Computed values

U2(PO4)3 in Cc by r²SCAN+U shifted to the HSE06 gap → zero-frequency electronic refractive index 1.70, high-frequency dielectric constant 2.87, optical constant n at 589 nm 1.66, birefringence in the long-wavelength limit 0.009, optical anisotropy Δn (589 nm) 0.080, direct optical absorption onset E_onset at 1 μm⁻¹ 1.97 eV
TlSrFe2Br8 in P1 by r²SCAN+U+rVV10 shifted to the HSE06 gap → zero-frequency electronic refractive index 1.92, high-frequency dielectric constant 3.69, optical constant n at 589 nm 2.06, birefringence in the long-wavelength limit 0.047, optical anisotropy Δn (589 nm) 0.118, direct optical absorption onset E_onset at 1 μm⁻¹ 2.24 eV
LuTlGeS3 in P21/m, monoclinic by r²SCAN+rVV10 shifted to the HSE06 gap → zero-frequency electronic refractive index 2.78, high-frequency dielectric constant 7.71, optical constant n at 589 nm 3.15, birefringence in the long-wavelength limit 0.281, optical anisotropy Δn (589 nm) 0.686, direct optical absorption onset E_onset at 1 μm⁻¹ 1.88 eV
ZnNa2Br4 in Pnma, orthorhombic by r²SCAN+rVV10 shifted to the HSE06 gap → zero-frequency electronic refractive index 1.73, high-frequency dielectric constant 2.99, optical constant n at 589 nm 1.76, birefringence in the long-wavelength limit 0.020, optical anisotropy Δn (589 nm) 0.022, Vd 34